Calculated properties

CoPtPdCu (No. 99), ferromagnetic alignment | LDA (VWN) | density of states within about 0.4 eV of the Fermi level 0.911 states/eV per atom | spin polarisation near the Fermi level -45.44 % | largest spin moment on one atom 1.923 μB
Al(111) bonded to Nb2O5(111) (B-type pentoxide structure) | r2SCAN+rVV10 (remark: this method failed its lab check) | work of separation 1.04 J/m² | work of adhesion (at most twice the metal's surface energy) 1.04 J/m² | contact angle 90 degrees
Hf3SiO8 (No. 121), n-type carriers | r2SCAN with spin–orbit coupling | Seebeck coefficient at 900 K (doping 1e+18 per cm³) -837 μV/K | Seebeck coefficient at 900 K (doping 1e+19 per cm³) -639 μV/K | Seebeck coefficient at 900 K (doping 1e+20 per cm³) -441 μV/K | Seebeck coefficient at 900 K (doping 1e+21 per cm³) -246 μV/K
La3Ga2Al9 (No. 71) | r²SCAN | states at the Fermi level per eV per atom of its element (La 5d) 0.32 | states at the Fermi level per eV per atom of its element (La 4f) 0.095 | states at the Fermi level per eV per atom of its element (Ga 4s) 0.089 | states at the Fermi level per eV per atom of its element (Ga 4p) 0.14 | states at the Fermi level per eV per atom of its element (Al 3p) 0.16
Na10SrSi12 (No. 217) | r²SCAN | volume 23.2 Å³/atom
In2AsP (P-4m2) | strained cells' stresses (r2SCAN+rVV10) | longitudinal modulus, as AMSET was given it 107 GPa
Mg4Pt2AlGe (No. 187) | r²SCAN | permittivity at 633 nm (ε1) 4.6 | permittivity at 633 nm (ε2) 20
Ba6Pt3Bi (P21/m) | r²SCAN | calculated band gap with spin-orbit coupling 0.00 eV
NiGa2S4 (P-3m1) | r2SCAN+rVV10 | mean phonon frequency (Ni) 171 cm-1 | mean phonon frequency (Ga) 184 cm-1 | mean phonon frequency (S) 272 cm-1
Cs2LiNpBr6 (No. 225) | r2SCAN+U | net magnetic moment 0.40 μB/atom
VTcGa (No. 123), double counting: fixed, bands: pbesol, kelvin: 600 | PBEsol+DMFT at 600 K with a fixed double counting, paramagnetic | paramagnet's gap by DMFT 0.0 eV | mass enhancement by DMFT 1.54 | electronic heat capacity coefficient γ by DMFT, per formula unit 11.5 mJ/(mol K²) | paramagnet's largest lasting local moment along one axis by DMFT 1.07 μB | largest instantaneous local moment along one axis by DMFT 2.17 μB
SrZnPdF6 (No. 149), (11-20)-oriented surface, outermost layer F, subsurface F and F, from the bulk band edges | r²SCAN | surface electron affinity 5.01 eV